Calculated properties

Within r²SCAN, In2SbP in R3m is found to have an average volume per atom of 30.3 Å^3/atom.
AgAlO₂(101̄0) [P6₃/mmc]/Sr₂NI(101̄4) [R3̄m] was studied in r2SCAN+rVV10 with HSE06 band edges, where its valence-band offset (AgAlO₂ minus Sr₂NI) equals -2.05 eV and its conduction-band offset (AgAlO₂ minus Sr₂NI) equals -1.98 eV.
CaYAu₂ in P4/mmm, no. 123 was studied in r²SCAN, where its Ca 3d partial density of states at the Fermi level per eV per Ca atom equals 0.52, its Y 4d partial density of states at the Fermi level per eV per Y atom equals 0.84 and its Au 5d partial density of states at the Fermi level per eV per Au atom equals 0.080.
Tl₃PbZn₂F₉ in P3̄m1, no. 164 was studied in r²SCAN, where its average Bader charge of Tl equals 0.88 e, its average Bader charge of Pb equals 1.59 e, its average Bader charge of Zn equals 1.51 e and its average Bader charge of F equals -0.80 e.
VW₂MoSi₈ in P4/mmm, no. 123 was studied in GGA-PBEsol, where its lowest zone-centre optic mode frequency (negative when imaginary) equals 91.69 cm⁻¹, its phonon resistivity ρph perpendicular to c at T = 300 K equals 18.86 micro-ohm cm, its phonon-limited resistivity along the c axis at 300 K equals 48.71 micro-ohm cm, its electron-phonon coupling strength λ equals 0.164 and its electron mean free path (EMFP) at 300 K equals 14.69 nm.
Within r²SCAN, CaTi₂IrO₈ in Cmmm, no. 65 is found to have an electric field gradient (EFG) Vzz at calcium nuclei of 2.92 ×10²¹ V/m², a quadrupole asymmetry parameter for calcium of 0.98, a magnitude of the Ca quadrupole coupling constant of 2.88 MHz, a highest-frequency Ca NQR line of 0.554 MHz, an electric field gradient (EFG) Vzz at titanium nuclei of 4.08 ×10²¹ V/m² and a quadrupole asymmetry parameter for titanium of 0.92.
Rh₅Ir₂Pt₅ in C2/m, no. 12 was studied in r²SCAN, where its D(EF) equals 1.46 per eV per atom.
BaCuGa2 in R-3m was studied in r²SCAN, where its B0 equals 52 GPa.